Simulation summary

At the PBEsol, harmonic level, LiAgB₂S₅ (space group C222₁, no. 20) (element: Li) shows an edge ratio ν_high/ν_low of the lowest-frequency vibrational band gap calculated with PBEsol (1 if no gap opens) of 1.09, a zero-point vibrational energy calculated with PBEsol of 59.4 meV/atom, a harmonic lattice entropy at 298 K from PBEsol phonons of 243.9 J/(mol K), a harmonic lattice specific heat at 298 K computed with the PBEsol functional of 178.2 J/(mol K), a normalized first moment of the Li partial phonon DOS (PBEsol) of 243 cm⁻¹ and a Li RMS thermal displacement per Cartesian direction at 298 K from PBEsol of 0.190 Å. At the PBEsol, harmonic level, Cu4VSCl6 (space group F-43m) shows an edge ratio ν_high/ν_low of the lowest-frequency vibrational band gap calculated with PBEsol (1 if no gap opens) of 1.53, a zero-point vibrational energy calculated with PBEsol of 31.8 meV/atom and a harmonic lattice entropy at 298 K from PBEsol phonons of 433 J/(mol K). At the PBEsol, harmonic level, Rh₂Pt (space group Pnma, no. 62) (element: Pt) shows an edge ratio ν_high/ν_low of the lowest-frequency vibrational band gap calculated with PBEsol (1 if no gap opens) of 1, a zero-point vibrational energy calculated with PBEsol of 30.0 meV/atom, a harmonic lattice entropy at 298 K from PBEsol phonons of 99.0 J/(mol K), a normalized first moment of the Pt partial phonon DOS (PBEsol) of 134 cm⁻¹, a platinum mean force constant ⟨F⟩ calculated with PBEsol of 227 N/m and a Pt RMS thermal displacement per Cartesian direction at 0 K from PBEsol of 0.0267 Å. At the PBEsol, harmonic level, Li₃NiCoO₅ (space group P-1, no. 2) (element: Li) shows an edge ratio ν_high/ν_low of the lowest-frequency vibrational band gap calculated with PBEsol (1 if no gap opens) of 1, a zero-point vibrational energy calculated with PBEsol of 75.6 meV/atom, a harmonic lattice entropy at 298 K from PBEsol phonons of 137 J/(mol K), a normalized first moment of the Li partial phonon DOS (PBEsol) of 365 cm⁻¹, a lithium mean force constant ⟨F⟩ calculated with PBEsol of 57 N/m and a Li RMS thermal displacement per Cartesian direction at 0 K from PBEsol of 0.0845 Å. According to PBEsol, harmonic, Ba₂SrSb₂ (space group P3m1, no. 156) has an edge ratio ν_high/ν_low of the lowest-frequency vibrational band gap calculated with PBEsol (1 if no gap opens) of 1, a zero-point vibrational energy calculated with PBEsol of 15.0 meV/atom and a harmonic lattice entropy at 298 K from PBEsol phonons of 253.5 J/(mol K). According to PBEsol, harmonic, Cr₂UO₆ (space group P-31m, no. 162) has an edge ratio ν_high/ν_low of the lowest-frequency vibrational band gap calculated with PBEsol (1 if no gap opens) of 1, a zero-point vibrational energy calculated with PBEsol of 66.2 meV/atom, a harmonic lattice entropy at 298 K from PBEsol phonons of 160.2 J/(mol K) and a harmonic lattice specific heat at 298 K computed with the PBEsol functional of 172.8 J/(mol K). At the PBEsol, harmonic level, PtGeS (space group R3) shows an edge ratio ν_high/ν_low of the lowest-frequency vibrational band gap calculated with PBEsol (1 if no gap opens) of 1.07, a zero-point vibrational energy calculated with PBEsol of 41.2 meV/atom and a harmonic lattice entropy at 298 K from PBEsol phonons of 81.9 J/(mol K). At the PBEsol, harmonic level, TaRuGe (space group Pnma, no. 62) (element: Ge) shows an edge ratio ν_high/ν_low of the lowest-frequency vibrational band gap calculated with PBEsol (1 if no gap opens) of 1, a zero-point vibrational energy calculated with PBEsol of 31.7 meV/atom, a harmonic lattice entropy at 298 K from PBEsol phonons of 102.6 J/(mol K), a normalized first moment of the Ge partial phonon DOS (PBEsol) of 225 cm⁻¹, a germanium mean force constant ⟨F⟩ calculated with PBEsol of 242 N/m and a Ge RMS thermal displacement per Cartesian direction at 0 K from PBEsol of 0.0367 Å. At the PBEsol, harmonic level, SrCdBiH (space group R-3m) (element: Sr) shows an edge ratio ν_high/ν_low of the lowest-frequency vibrational band gap calculated with PBEsol (1 if no gap opens) of 3.03, a zero-point vibrational energy calculated with PBEsol of 49.6 meV/atom, a harmonic lattice entropy at 298 K from PBEsol phonons of 154.8 J/(mol K), a normalized first moment of the Sr partial phonon DOS (PBEsol) of 86 cm⁻¹, a strontium mean force constant ⟨F⟩ calculated with PBEsol of 44 N/m and a Sr RMS thermal displacement per Cartesian direction at 0 K from PBEsol of 0.0523 Å. According to PBEsol, harmonic, BaB₂C₆ (space group P6/mmm, no. 191) has an edge ratio ν_high/ν_low of the lowest-frequency vibrational band gap calculated with PBEsol (1 if no gap opens) of 1, a zero-point vibrational energy calculated with PBEsol of 137.8 meV/atom and a harmonic lattice entropy at 298 K from PBEsol phonons of 105.3 J/(mol K). At the PBEsol, harmonic level, Ac₃RuIr₂Sn₃ (space group P-62m, no. 189) shows an edge ratio ν_high/ν_low of the lowest-frequency vibrational band gap calculated with PBEsol (1 if no gap opens) of 1.09, a zero-point vibrational energy calculated with PBEsol of 18.7 meV/atom and a harmonic lattice entropy at 298 K from PBEsol phonons of 405.0 J/(mol K). At the PBEsol, harmonic level, LaIrGe₃ (space group I4mm, no. 107) (element: La) shows an edge ratio ν_high/ν_low of the lowest-frequency vibrational band gap calculated with PBEsol (1 if no gap opens) of 1.06, a zero-point vibrational energy calculated with PBEsol of 27.5 meV/atom, a harmonic lattice entropy at 298 K from PBEsol phonons of 183.0 J/(mol K), a normalized first moment of the La partial phonon DOS (PBEsol) of 99 cm⁻¹, a lanthanum mean force constant ⟨F⟩ calculated with PBEsol of 88 N/m and a La RMS thermal displacement per Cartesian direction at 0 K from PBEsol of 0.0365 Å. According to PBEsol, harmonic, tetragonal thallium indium selenide (TlInSe2) (element: Tl) has an edge ratio ν_high/ν_low of the lowest-frequency vibrational band gap calculated with PBEsol (1 if no gap opens) of 1.22, a zero-point vibrational energy calculated with PBEsol of 18.6 meV/atom, a harmonic lattice entropy at 298 K from PBEsol phonons of 198.4 J/(mol K), a harmonic lattice specific heat at 298 K computed with the PBEsol functional of 97.2 J/(mol K) and a normalized first moment of the Tl partial phonon DOS (PBEsol) of 39 cm⁻¹.